DFT results

Q: What does DFT (r2SCAN) give for Nb2Co8NiTa (P3m1) (remark: another spin order may be lower)?
A: The total magnetic moment is 10.49 μB/formula unit.

Task: estimate the r2SCAN+rVV10 result for Mn2Cd5Ga (Pbam) (remark: another spin order may be lower).
Answer: total magnetic moment 7.50 μB/formula unit

Task: estimate the DFT (r2SCAN) result for Pa3SiN6 (Cmc2_1).
Answer: total magnetic moment 1.0 μB/formula unit

Task: estimate the r2SCAN+rVV10 result for CaCdVO3Te (P2_1) (remark: the magnetic order is undecided).
Answer: total magnetic moment 0.51 μB/formula unit

Task: estimate the hybrid DFT (HSE06) result for CaMnSn (P4/nmm) (remark: not the ground state).
Answer: total magnetic moment 4.76 μB/formula unit

Q: What does optB86b-vdW give for alpha-BiB3O6?
A: The total magnetic moment is 0.00 μB/formula unit.

Task: estimate the r2SCAN+U result for KCu(CO3)F (Pmc2_1).
Answer: total magnetic moment 0.00 μB/formula unit

Q: What does DFT (r2SCAN) give for RbBeSb (P6_3/mmc)?
A: The total magnetic moment is 0.00 μB/formula unit.

Task: estimate the DFT (r2SCAN) result for Ca9Ge3O2 (P-3m1).
Answer: total magnetic moment 0.00 μB/formula unit

Q: What does optB88-vdW+SOC give for ScCoPtAg (Pmmm) (remark: another spin order may be lower)?
A: The total magnetic moment is 0.74 μB/formula unit.

Task: estimate the DFT (PBE) result for MnFePt2 (Pmmm) (remark: not the ground state).
Answer: total magnetic moment 7.57 μB/formula unit

Q: What does v2-sregTM give for Mn2AgSnS4 (I-42m)?
A: The total magnetic moment is 0.00 μB/formula unit.

Q: What does r2SCAN+rVV10 give for HgGeTe (P3m1)?
A: The total magnetic moment is 0.00 μB/formula unit.

Q: What does DFT (PBEsol) give for orthorhombic BaVS3?
A: The total magnetic moment is 0.49 μB/formula unit.

Task: estimate the DFT (r2SCAN) result for ScNi4Si (Cmmm).
Answer: total magnetic moment 0.00 μB/formula unit

Task: estimate the DFT (LDA) result for MnTe2 (P6_3/mmc) (remark: not the ground state).
Answer: total magnetic moment 2.91 μB/formula unit